Formula	Symmetry	Case	Functional	Result
purple plague (AuAl₂)	-	Au 4f core level, reference: gold, in space group 225	DFT-r2SCAN	binding energy with respect to E_F 85.87 eV; shift in binding energy 1.87 eV; initial-state contribution to the core-level shift 1.91 eV; screening correction to the initial-state core-level shift -0.04 eV
HgHfSe₂	R3m	-	r2SCAN+rVV10	E_f -1.11 eV/atom